DFT results

DFT (r2SCAN) predicts that KNi3CoO8 [R-3m] (no spin) has a shear modulus of 36 GPa and a modulus of elasticity in tension of 91 GPa.
DFT (r2SCAN) gives quaternary Heusler CrFeCoGa a shear modulus of 85 GPa and a modulus of elasticity in tension of 210 GPa.
DFT (PBE) gives Sm2Rh7 [R-3m, No. 166] a shear modulus of 64 GPa and a modulus of elasticity in tension of 171 GPa.
r2SCAN+rVV10 gives ThTiF8 [Pm] a shear modulus of 21 GPa and a modulus of elasticity in tension of 52 GPa.
DFT (r2SCAN) gives LaPtCd [P-62m, No. 189] a shear modulus of 28 GPa and a modulus of elasticity in tension of 77 GPa.
DFT (PBE) gives AcB6 [Pm-3m, No. 221] (without spin polarization) a shear modulus of 146 GPa and a modulus of elasticity in tension of 342 GPa.
DFT (PBE) predicts that V2CrSi3B3 [Cmcm, No. 63] has a shear modulus of 193 GPa and a modulus of elasticity in tension of 451 GPa.
r2SCAN+rVV10 gives Cs2PdF4 [P4/mmm] a shear modulus of 11 GPa and a modulus of elasticity in tension of 28 GPa.
DFT (r2SCAN) gives MgAuGa [Pnma] a shear modulus of 26.1 GPa and a modulus of elasticity in tension of 71 GPa.
r2SCAN+rVV10 gives HgSnSe2 [R-3m, No. 166] a shear modulus of 15 GPa and a modulus of elasticity in tension of 37 GPa.
DFT (r2SCAN) predicts that Os2SbAsTe2 [P-1, No. 2] has a shear modulus of 92 GPa.
DFT (r2SCAN) gives scheelite scandium vanadate a shear modulus of 52 GPa and a modulus of elasticity in tension of 143 GPa.
r2SCAN+rVV10 gives trigonal K3ErV2O8 a shear modulus of 31 GPa and a modulus of elasticity in tension of 77 GPa.
DFT (r2SCAN) gives C15 GdIr2 a shear modulus of 88 GPa and a modulus of elasticity in tension of 232 GPa.
DFT (r2SCAN) predicts that Ba2ZnF6 [Cmce] has a shear modulus of 29 GPa and a modulus of elasticity in tension of 77 GPa.
DFT (r2SCAN) predicts that VCoP2 [P-3m1, No. 164] has a shear modulus of 93.1 GPa and a modulus of elasticity in tension of 229 GPa.
DFT (r2SCAN) gives MgNiGe [Pnma, No. 62] a shear modulus of 45 GPa and a modulus of elasticity in tension of 119 GPa.
DFT (r2SCAN) predicts that LaRhIn2 [Cmcm, No. 63] has a shear modulus of 28 GPa and a modulus of elasticity in tension of 76 GPa.
DFT (r2SCAN) gives Sc2NbB6 [P6/mmm, No. 191] a shear modulus of 238 GPa and a modulus of elasticity in tension of 532 GPa.
DFT (r2SCAN) predicts that NaCu2VO4 [I-42m, No. 121] (without spin polarization) has a shear modulus of 23 GPa and a modulus of elasticity in tension of 65 GPa.
DFT (r2SCAN) gives NaAgRh2O4 [P2/m, No. 10] a shear modulus of 41 GPa and a modulus of elasticity in tension of 114 GPa.
DFT (r2SCAN) gives benitoite-type BaTiSi3O9 a shear modulus of 62 GPa and a modulus of elasticity in tension of 158 GPa.
DFT (r2SCAN) gives LiPt [P-6m2] a shear modulus of 56 GPa and a modulus of elasticity in tension of 145 GPa.
DFT (r2SCAN) gives Li2MnNi4Ga3 [R-3m, No. 166] a shear modulus of 56 GPa and a modulus of elasticity in tension of 144 GPa.
r2SCAN+rVV10 gives Cs2MgRu(CN)6 [Fm-3m, No. 225] a shear modulus of 15 GPa and a modulus of elasticity in tension of 41 GPa.
r2SCAN+rVV10 gives Li2BaEuSb2 [P-3m1, No. 164] a shear modulus of 27.9 GPa and a modulus of elasticity in tension of 66 GPa.
DFT (r2SCAN) gives Nb2NiB2H [P4/mbm] a shear modulus of 129 GPa and a modulus of elasticity in tension of 332 GPa.
DFT (r2SCAN) gives BaPb(CN2)2 [R-3m, No. 166] a shear modulus of 12 GPa and a modulus of elasticity in tension of 35 GPa.
DFT (r2SCAN) predicts that Ca2ScAlO5 [Cc] has a shear modulus of 65 GPa and a modulus of elasticity in tension of 167 GPa.
DFT (PBE) gives ScZr2Si3 [Cmcm] a shear modulus of 81 GPa and a modulus of elasticity in tension of 200 GPa.
r2SCAN+rVV10 predicts that Na3As-type sodium phosphide has a shear modulus of 18 GPa and a modulus of elasticity in tension of 43 GPa.
r2SCAN+rVV10 gives CsTlPb2F6 [R3, No. 146] a shear modulus of 6 GPa and a modulus of elasticity in tension of 18 GPa.